First-principles data

Crystal & Symmetry & Case & Functional & Lattice thermal conductivity along the c axis at 600 K (BTE, HSE06) [W/(m K)] \\
\hline
orthorhombic Al2 O5 Si1 & #58 & temperature: 600 & HSE06 & 6.64 \\